DFT results

Within r²SCAN, O6ScY3 [No. 206] is found to have a heat capacity at 50 K and constant volume of 20 J/(mol K), a heat capacity at 100 K and constant volume of 73 J/(mol K), a heat capacity at 200 K and constant volume of 159 J/(mol K), a heat capacity at 298 K and constant volume of 199 J/(mol K), a heat capacity at 600 K and constant volume of 235 J/(mol K) and a heat capacity at 1000 K and constant volume of 244 J/(mol K).
Mo2Si8TaW [No. 47] was studied in PBEsol+DMFT, where its Sommerfeld coefficient equals 6.52 mJ/(mol K²).
Within r²SCAN, La2O6RhZn [No. 148] is found to have a ΔE_hull of 12 meV atom⁻¹, a cohesive energy of the solid of 5.67 eV per atom, a total DOS at the Fermi energy of 0.13 per eV per atom, a bare Sommerfeld coefficient of 3.0 mJ/(mol K²) and a crystallographic density D_x of 7.29 g/cm³.
SeTe3 [No. 12] was studied in r2SCAN+rVV10, where its ΔE_hull equals 98 meV atom⁻¹, its cohesive energy of the solid equals 2.47 eV per atom, its total DOS at the Fermi energy equals 0.51 per eV per atom, its bare Sommerfeld coefficient equals 4.80 mJ/(mol K²), its crystallographic density D_x equals 6.48 g/cm³ and its formation enthalpy with spin-orbit coupling equals 0.080 eV per atom.